Formula & Case & Functional & Remark & Vertical trap level above the valence band edge for q = -1 → 0 [eV] & Energy separation from the vertical -1 → 0 level up to the conduction band edge [eV] & Vertical trap level above the valence band edge for q = -1 → -2 [eV] & Energy separation from the vertical -1 → -2 level up to the conduction band edge [eV] & Vertical trap level above the valence band edge for q = -2 → -1 [eV] & Energy separation from the vertical -2 → -1 level up to the conduction band edge [eV] \\
\hline
a-InGaZnO$_4$ & Si dopant on an O site, averaged over sites & DFT-HSE06 & this method missed its lab check; a learned potential made the glass; only 1 of 6 sites gave a value & 1.48 & 1.23 & 3.46 & -0.76 & 1.97 & 0.74 \\